| crystal | theory | remark | theoretical slab gap [eV] |
|---|---|---|---|
| amorphous SiO₂/largely crystalline HfO₂ with a layer of Zr-La oxide containing 75% Zr and 25% La | r2SCAN with HSE06's opening | a learned potential made the glass | 5.075 |